Simulation summary

At the rev-vdW-DF2 level, Cs2SiAs2 [Ibam] shows a magnetization M of 0.0 μ_B/atom.
According to DFT (r2SCAN), Ti2GeO6 [Pbcn] has a magnetization M of 0.0 μ_B/atom.
At the rVV10 level, ludlockite PbFe4As10O22 (ε_biax = +1% in the (001) plane) (remark: not the ground state) shows a magnetization M of 0.5 μ_B/atom.
According to hybrid DFT (HSE06), zirconium(IV) pyrophosphate [Pnnm] has a magnetization M of 0.0 μ_B/atom.
At the r2SCAN+rVV10 level, PtTi2Te4 [P2_1/m] shows a magnetization M of 0.0 μ_B/atom.
According to DFT (PBEsol), Fe2Ni [I4/mmm] has a magnetization M of 1.8 μ_B/atom.
According to hybrid DFT (HSE06), monoclinic manganese metagermanate (antiferromagnetic order between adjacent (001) planes) has a magnetization M of 0.0 μ_B/atom.
According to DFT (r2SCAN), infinite-layer barium cuprate has a magnetization M of 0.0 μ_B/atom.
At the DFT (PBEsol) level, DyCuNiGe2 [I-4m2] (-1.5% uniaxial strain along [100]) shows a magnetization M of 0.9 μ_B/atom.
According to DFT (r2SCAN), CoNi6Sn [P-6m2] has a magnetization M of 0.6 μ_B/atom.
At the DFT (r2SCAN) level, NaLa2AuO6 [P21/c] shows a magnetization M of 0.0 μ_B/atom.
According to r2SCAN+U, Cr2O3F [Imma] has a magnetization M of 0.8 μ_B/atom.
According to DFT (r2SCAN), LiSrPu2N4 [Cmcm] has a magnetization M of 0.0 μ_B/atom.
At the DFT (r2SCAN) level, UB4 [P4/mbm] shows a magnetization M of 0.0 μ_B/atom.
According to r2SCAN+rVV10, vanadium(IV) telluride [R-3m] has a magnetization M of 0.0 μ_B/atom.
According to DFT (r2SCAN), Ba3Y4O9 [R3] has a magnetization M of 0.0 μ_B/atom.